Calculated properties

DFT-PBEsol predicts that Ni₃PtCo₃Mn (P-4m2, No. 115) has a cell volume V of 89.64 Å³ and a number of formula units Z of 1.
DFT-PBEsol predicts that Ti₃TaSi₄ (Pmmm, No. 47) has a unit cell volume of 115.8 Å³ and a number of formula units Z of 1.
DFT-r2SCAN predicts that In₆Ba (P4/nbm, No. 125) has a unit-cell volume (Z = 2) of 418.2 Å³ and a volume per atom of 29.87 Å³.
r2SCAN+rVV10 gives 1T-MnSe₂ (P-3m1, No. 164) a conventional cell volume (3 atoms) of 62.46 Å³.
DFT-r2SCAN gives BiSn₃Ag₄Sr₂ (P-4m2, No. 115) a volume of the unit cell (Z = 1) of 263.0 Å³ and a volume per atom of 26.30 Å³.
EAM (force field) gives Co3PtNi2 (I41/amd) a unit cell volume (Z = 4) of 274.2 Å³.
DFT-r2SCAN predicts that VZn₂O₄ (Imma, No. 74) has a cell volume of 295.1 Å³ and a number of formula units Z of 4.
DFT-PBE gives AlGaP2 (P-4m2) a volume of the unit cell of 83.44 Å³ and a number of atoms in the cell of 4.
revPBE+D3(BJ) predicts that Sb₈Te₉ (R-3m, No. 166) has a unit cell volume (hexagonal axes, Z = 3) of 1569 Å³.
DFT-r2SCAN predicts that Mo₂YN₅ (P-1, No. 2) has a volume of the conventional unit cell (Z = 4) of 364.8 Å³.
r2SCAN+D4 gives GaGeSe (R-3m) a volume of the unit cell (hexagonal axes) of 435.1 Å³, a number of formula units Z of 6 and a volume per atom of 24.17 Å³.
r2SCAN+rVV10 gives C₁₃H₂₂SSi₂ (P-1, No. 2) a conventional cell volume (76 atoms) of 774.4 Å³.